Computed values

## ThTeF2 [P21/m]
r2SCAN+D4 results
unit cell volume: 166.6 Å³
number of atoms in the cell: 8

## RbSc5Te4Se4 [Cm, No. 8]
CHGNet 0.3.0+D3(BJ) (machine-learned potential) results
unit cell volume (Z = 2): 755.8 Å³

## B20 CoGe [P213, No. 198]
PET-MAD-S 1.6 (machine-learned potential) results
unit cell volume (Z = 4): 95.37 Å³

## Cr7Si [I4/mmm, No. 139]
r²SCAN results
unit cell volume: 179.7 Å³
number of formula units Z: 2
volume per atom: 11.23 Å³

## SnSe [P63mc, No. 186]
r²SCAN results
unit cell volume: 127.9 Å³
number of formula units Z: 2
volume per atom: 31.97 Å³

## Li2Mg2Cu [R-3m, No. 166]
r²SCAN results
unit cell volume (hexagonal axes, Z = 3): 259.3 Å³

## K3LaBr6 [Fm-3m, No. 225]
vdW-DF-cx results
unit cell volume: 1696 Å³
number of atoms in the cell: 40
volume per atom: 42.39 Å³

## CrNi14Cu [P4/mmm]
r²SCAN results
unit cell volume: 171.4 Å³
number of formula units Z: 1

## ilmenite MgSnO3
SevenNet-0 (machine-learned potential) results
unit cell volume (hexagonal axes): 352.1 Å³
number of formula units Z: 6
volume per atom: 11.74 Å³

## KLi2CeCl6 [R3, No. 146]
r2SCAN+U results
unit cell volume (hexagonal axes, Z = 3): 756.9 Å³
volume per atom: 25.23 Å³

## LaPa7O19 [R3m]
HSEsol results
unit cell volume (hexagonal axes): 1080 Å³
number of formula units Z: 3

## SmNiIn [P-62m, No. 189]
r²SCAN results
unit cell volume: 186.8 Å³
number of atoms in the cell: 9
volume per atom: 20.75 Å³

## Ag2GeTe2S [Cmc21, No. 36]
GGA-PBEsol results
unit cell volume: 647.4 Å³
number of formula units Z: 4
volume per atom: 26.97 Å³

## Sr2PbTi3O9 [P4/mmm, No. 123]
PET-MAD-S 1.6 (machine-learned potential) results
unit cell volume: 179.8 Å³
number of formula units Z: 1
volume per atom: 11.99 Å³

## C10H11NTe [P-1, No. 2]
rVV10 results
unit cell volume (46 atoms): 479.3 Å³
volume per atom: 10.42 Å³

## Fe3Sn [P63/mmc]
PET-OMat-S (machine-learned potential) results
unit cell volume (8 atoms): 111.2 Å³
volume per atom: 13.90 Å³